Computed values

Within HSE06+D3(BJ), Ta6S11Br (space group P3, no. 143) (far configuration) (remark: doubtful: it includes the strain energy of another functional's geometry) is found to have a pairwise interaction energy ΔE_int (positive = repulsive) of -0.373 eV. Within MACE-MPA-0 (machine-learned potential), MgScSn2 (space group P4/mmm, no. 123) is found to have a V/N of 22.8 Å3/atom. Within r²SCAN, Pt8Te (space group I4/mmm, no. 139) is found to have a compression modulus of 236 GPa. Within HSE06 with spin–orbit coupling, holes in Y4C3 (space group I-43d, no. 220) is found to have a maximum power factor per unit relaxation time (PF/τ) at 300 K of 7.3 ×10¹⁰ W/(m K² s), a maximum power factor per unit relaxation time (PF/τ) at 600 K of 19 ×10¹⁰ W/(m K² s) and a maximum power factor per unit relaxation time (PF/τ) at 900 K of 33 ×10¹⁰ W/(m K² s). Within r²SCAN+rVV10, Na2BaSnS4 (space group I-42m, no. 121) is found to have an electric field gradient V_zz at Na of 2.02 ×10²¹ V/m², an asymmetry parameter of the electric field gradient at Na of 0.00, an abs(C_Q) for Na of 5.07 MHz, a highest Na NQR frequency of 2.53 MHz, an electric field gradient V_zz at Ba of -4.96 ×10²¹ V/m² and an asymmetry parameter of the electric field gradient at Ba of 0.00. Be on B's site next to Mg on B's site in h-BN (space group P63/mmc) was studied in HSE (remark: Be_B–Mg_B(-1) has rearranged away from the named sites), where its total magnetic moment in charge state -1 equals 1 Bohr magnetons. Within r²SCAN, Ti3Ni12Sb (space group P4/mmm, no. 123) is found to have a ρ × λ (worst axis) of 104 ×10⁻¹⁶ Ω m². CdZn3Ge2O8 (space group R-3m, no. 166) was studied in PET-OMAD-S (machine-learned potential), where its stiffness matrix element C44 equals 52.31 GPa, its Hill-averaged Poisson ratio equals 0.355, its polycrystalline longitudinal sound velocity equals 6.207 km/s, its shear sound speed (polycrystalline) equals 2.944 km/s and its θ_D from the mean sound velocity equals 444.7 K. Within r²SCAN, Y4AlSe3 (space group Pm-3m, no. 221) is found to have a volumetric mass density of 5.19 g/cc, a decomposition energy ΔE_d (compound minus competing phases) of 18 meV/atom, a cohesive energy (E_coh) of 5.09 eV/atom and a N(E_F) of 0.30 per eV per atom. Ba2NiRhSi2 (space group P-4m2, no. 115) was studied in r²SCAN with spin–orbit coupling, where its local orbital moment on Rh for spin quantisation along the c axis equals 0.003 Bohr magnetons, its nickel orbital moment m_orb for S ∥ a equals 0.006 Bohr magnetons and its rhodium orbital moment m_orb for S ∥ a equals 0.002 Bohr magnetons. cubic CoSi2(111) on top of tetragonal CuAlSe2(101) was studied in r²SCAN+rVV10, where its shortest interatomic distance across the interface equals 2.25 Å and its interfacial dipole energy equals 0.50 eV. Within r²SCAN+rVV10, glassy Ge19S9Se72 (remark: a learned potential made the glass; its conductivities tend to be high) is found to have an amorphous limit of thermal conductivity (Cahill–Pohl) at 300 K of 0.24 W/m·K, a Cahill–Pohl κ_min in the high-temperature limit of 0.24 W/m·K, a longitudinal acoustic (LA) sound velocity v_LA of 2.04 km/s and a transverse acoustic velocity of 1.09 km/s. Within r²SCAN+U, Ba3Mn2MoO9 (space group P-3m1, no. 164) is found to have a V/N of 13.1 Å3/atom. Within r²SCAN+rVV10, NpP2S6 (space group P42/m) is found to have a nearest-neighbour P–S distance of 2.01 Å and a nearest-neighbour Np–S distance of 2.74 Å. Ge3Te2Se (space group P3m1) was studied in r²SCAN with spin–orbit coupling, where its r2SCAN gap with SOC equals 0.44 eV. Within GGA-PBEsol, HfNb2N (space group P4/nmm, no. 129) is found to have a minimum optical phonon frequency ω_min at the Γ point (imaginary modes negative) of 71.17 cm-1. Within r²SCAN+rVV10, P-6m2 MoP(0001) on P21/m PbTi3O7(001) (remark: this method failed a lab check: work of separation) is found to have an interfacial work of separation of 2.23 J m⁻². Ba4Pt2Cl (space group R-3m, no. 166) was studied in r²SCAN+rVV10, where its nearest-neighbour Ba–Pt distance equals 3.11 Å and its nearest-neighbour Ba–Cl distance equals 3.36 Å. Within TASK, tetragonal SrZrO3 (space group I4/mcm) (at 12 GPa) is found to have a CBM effective mass of 0.70 m_e. zircon (ZrSiO4) (+4.5% (110) biaxial strain, out-of-plane dimension fixed) was studied in r²SCAN, where its strain energy equals 67.78 meV/atom and its average in-plane stress (tensile positive) equals 20.07 GPa. F on S's site in BiInS3 (space group Pnma) (site 4c at 0.5 0.25 0.12) was studied in r²SCAN+rVV10 with HSE06 band edges, where its (+/0) level relative to the valence band maximum equals 2.17 eV and its donor ionization energy (+/0) equals 0.01 eV. Within BSE on r²SCAN, Sr2Hf7O16 (space group R-3, no. 148) is found to have an O K-edge linear dichroism of 1.02 Mb and a BSE core-exciton binding energy of the first O K-edge peak of 0.9 eV. pyrite cobalt disulphide was studied in r²SCAN, where its magnetization M equals 0.33 μB per atom. Experimentally, it has a saturation moment per atom of 0.27 μB (pyrite, given as unpaired electrons per Co, saturation magnetization). Within r²SCAN, an Au atom occupying a Pt lattice site (Au_Pt) in K3PtH5 (space group P4/mbm, no. 127) (1/4 substitution) is found to have a cell parameter a of 7.488 Å, a c-axis lattice parameter of 5.670 Å, a mean dopant–neighbour distance over the 4 closest atoms of 1.625 Å and a relative change in volume per atom of 2.912 %.